Task: estimate the r²SCAN result for Si4CN4 (P21) (no spin).
Answer: calculated energy band gap 5.0 eV

Task: estimate the r²SCAN result for Mg3PdO8B2 (C2/m) (remark: without LO-TO splitting).
Answer: top zone-centre optical mode 1433 1/cm